When cubic manganese dibromide (#227) is calculated with r2SCAN+U+rVV10, the mass per unit volume is 4.40 g/cm³. As measured, MnBr2 (P-3m1) has a density of 4.38 g/cm³ (given as specific gravity).
When K2AgCoF6 (Fm-3m) is calculated with DFT (r2SCAN), the mass per unit volume is 4.11 g/cm³, the E_hull (compound itself excluded from the hull) is -9 meV atom⁻¹ and the crystal binding energy relative to isolated atoms is 3.85 eV/atom.
When Tl2Cr2O7 (P-1) is calculated with r2SCAN+rVV10, the mass per unit volume is 5.92 g/cm³ and the crystal binding energy relative to isolated atoms is 4.57 eV/atom. Experimentally, Tl2Cr2O7 (P-1) has a density of 5.5 g/cm³.
We ran DFT (r2SCAN) on antiperovskite Sr3SbN (#221) and found that its mass per unit volume is 4.75 g/cm³ and its crystal binding energy relative to isolated atoms is 3.68 eV/atom.
We ran DFT (r2SCAN) on hexagonal CsMo2Se2 (#187) and found that its mass per unit volume is 5.13 g/cm³, its E_hull (compound itself excluded from the hull) is 53 meV atom⁻¹ and its crystal binding energy relative to isolated atoms is 4.23 eV/atom.
We ran DFT-PBEsol on orthorhombic La3HoO4Te2 (#38) and found that its mass per unit volume is 7.19 g/cm³.
We ran DFT (r2SCAN) on Na2BeB2O5 (C2) and found that its mass per unit volume is 2.29 g/cm³, its E_hull (compound itself excluded from the hull) is 57 meV atom⁻¹ and its crystal binding energy relative to isolated atoms is 5.75 eV/atom.
We ran DFT-PBEsol on tetragonal BaMg2Cd2 (#139) and found that its mass per unit volume is 4.81 g/cm³ and its DOS(EF) is 0.70 per eV per atom.
We ran DFT (r2SCAN) on tetragonal lithium calcium orthosilicate (#121) and found that its mass per unit volume is 2.97 g/cm³ and its crystal binding energy relative to isolated atoms is 5.57 eV/atom.
We ran DFT (r2SCAN) on tetragonal Lu3ScV4O16 (#115) and found that its mass per unit volume is 5.70 g/cm³, its E_hull (compound itself excluded from the hull) is 6 meV atom⁻¹ and its crystal binding energy relative to isolated atoms is 6.60 eV/atom.
We ran DFT (r2SCAN) on orthorhombic Cu2MnO4 (#74) and found that its mass per unit volume is 5.83 g/cm³, its E_hull (compound itself excluded from the hull) is 26 meV atom⁻¹, its crystal binding energy relative to isolated atoms is 4.47 eV/atom and its DOS(EF) is 0.18 per eV per atom.
We ran DFT (r2SCAN) on rhombohedral TlScF6 (#148) and found that its mass per unit volume is 4.93 g/cm³ and its crystal binding energy relative to isolated atoms is 4.53 eV/atom.
We ran r2SCAN+rVV10 on cubic Cs2SbBrCl6 (#225) and found that its mass per unit volume is 3.35 g/cm³, its E_hull (compound itself excluded from the hull) is 84 meV atom⁻¹ and its crystal binding energy relative to isolated atoms is 2.83 eV/atom.
We ran DFT (r2SCAN) on tetragonal copper(I) perrhenate (#121) and found that its mass per unit volume is 6.26 g/cm³, its E_hull (compound itself excluded from the hull) is 60 meV atom⁻¹ and its crystal binding energy relative to isolated atoms is 5.18 eV/atom. When CuReO4 (phase not stated) is measured, the density is 5.7 g/cm³.
We ran DFT (r2SCAN) on C15 ZrMo2 and found that its mass per unit volume is 8.58 g/cm³, its E_hull (compound itself excluded from the hull) is -106 meV atom⁻¹, its crystal binding energy relative to isolated atoms is 5.78 eV/atom and its DOS(EF) is 0.50 per eV per atom. As measured, it has a density of 8605 kg/m³ (C15 Laves, polycrystal, X-ray density).
We ran DFT (r2SCAN) on rhombohedral Ca3Mg3Te2O12 (#146) and found that its mass per unit volume is 4.59 g/cm³, its E_hull (compound itself excluded from the hull) is 46 meV atom⁻¹ and its crystal binding energy relative to isolated atoms is 4.95 eV/atom.
When trigonal Y3MgH4 (#164) is calculated with DFT-PBE, the mass per unit volume is 3.74 g/cm³, the E_hull (compound itself excluded from the hull) is 60 meV atom⁻¹, the crystal binding energy relative to isolated atoms is 3.39 eV/atom and the DOS(EF) is 0.30 per eV per atom.
We ran DFT (r2SCAN) on monoclinic MoNBr (#12) and found that its mass per unit volume is 6.01 g/cm³, its E_hull (compound itself excluded from the hull) is 202 meV atom⁻¹ and its crystal binding energy relative to isolated atoms is 4.36 eV/atom.
When KCuO2 (Cmcm) is calculated with r2SCAN+rVV10, the mass per unit volume is 3.34 g/cm³, the E_hull (compound itself excluded from the hull) is -66 meV atom⁻¹ and the crystal binding energy relative to isolated atoms is 3.87 eV/atom.
We ran DFT (r2SCAN) on WGaAl4 (P6322) and found that its mass per unit volume is 6.62 g/cm³, its E_hull (compound itself excluded from the hull) is 33 meV atom⁻¹, its crystal binding energy relative to isolated atoms is 4.32 eV/atom and its DOS(EF) is 0.13 per eV per atom.
When SrZr3N4 (R-3m) is calculated with DFT (r2SCAN), the mass per unit volume is 6.55 g/cm³, the crystal binding energy relative to isolated atoms is 6.51 eV/atom and the DOS(EF) is 0.21 per eV per atom.
We ran DFT (r2SCAN) on monoclinic K2Li3InO4 (#14) and found that its mass per unit volume is 3.46 g/cm³, its E_hull (compound itself excluded from the hull) is 19 meV atom⁻¹ and its crystal binding energy relative to isolated atoms is 3.81 eV/atom.
When tetragonal CsRh2BiAs (#129) is calculated with DFT (r2SCAN), the mass per unit volume is 7.76 g/cm³, the E_hull (compound itself excluded from the hull) is 26 meV atom⁻¹, the crystal binding energy relative to isolated atoms is 3.86 eV/atom and the DOS(EF) is 0.37 per eV per atom.
We ran r2SCAN+rVV10 on rhombohedral ordered Rb0.5Na0.5I (#166) and found that its mass per unit volume is 3.75 g/cm³, its E_hull (compound itself excluded from the hull) is 18 meV atom⁻¹ and its crystal binding energy relative to isolated atoms is 2.79 eV/atom.